Rh₃IrS₆ (No. 2), (0 1 0) facet | r2SCAN+rVV10 | surface energy 1.55 J/m2
PdSe₂Cl₆ (No. 2), pressurized to 4 GPa | r2SCAN+D3(BJ) | lattice constant a 3.906 Å | lattice constant b 6.761 Å | lattice constant c 8.105 Å | density 3.901 g/cm³ | mean distance to the nearest neighbour 2.208 Å | mean distance from the Cl site to its first shell of neighbours 2.212 Å
calcium zinc oxysulfide (CaZnOS) (No. 186) | r²SCAN (remark: signs depend on the cell's orientation) | second-harmonic coefficient (d33) -5.15 pm/V | second-harmonic coefficient (d31) -0.93 pm/V
LaCr3(BO3)4 (R32), at 300 K | r2SCAN+U | lattice thermal conductivity 8.7 W/(m K) | isotopically pure lattice thermal conductivity 8.7 W/(m K) | lattice thermal conductivity in 100 nm grains 6.2 W/(m K) | lattice thermal diffusivity 3.4 mm²/s | isochoric heat capacity 2.55 MJ/(m³ K) | heat capacity weighted anharmonic linewidth percent of frequency 0.98
Th₂TaVN₆ (No. 14) | r²SCAN | field gradient Vzz (Th) -25.9 ×10²¹ V/m² | field gradient's asymmetry (Th) 0.76 | quadrupole coupling size (Th) 1949 MHz | highest NQR line (Th) 536 MHz | field gradient Vzz (Ta) 7.33 ×10²¹ V/m² | field gradient's asymmetry (Ta) 0.71
CuTi₄Se₈ (No. 216) | r²SCAN | field gradient Vzz (Cu) 0.00 ×10²¹ V/m² | field gradient Vzz (Ti) 1.74 ×10²¹ V/m² | field gradient's asymmetry (Ti) 0.00 | quadrupole coupling size (Ti) 10.4 MHz | highest NQR line (Ti) 2.23 MHz
Bi₂GeTe₄ (No. 166), bismuth vacancy (VBi), Δμ at the growth limit of lowest defect ΔHf | r2SCAN+rVV10 with HSE06 band edges (remark: further charges may be stable) | formation energy with Fermi level at valence band top (charge +3) 0.90 eV | formation energy with Fermi level at valence band top (charge +2) 1.30 eV | formation energy with Fermi level at valence band top (charge +1) 1.24 eV | formation energy with Fermi level at valence band top (charge -3) 1.78 eV
VMn₂Zn (No. 123) | r²SCAN | volume 14.1 Å³/atom
BaZnSn (No. 194) | r²SCAN | superconducting temperature at other mu star (0.10) 0.00 K | superconducting temperature at other mu star (0.16) 0.00 K
MgHg₂ZnS₄ (No. 160), (112̄0) facet, 4.0 Å slab | AM05 | surface electron affinity 3.27 eV
Ba2MnRhO6 (Fm-3m) | HSE | theoretical band gap 0.00 eV
FeB (Cmcm) | r²SCAN (remark: without LO-TO splitting) | highest zone-center phonon 817 cm-1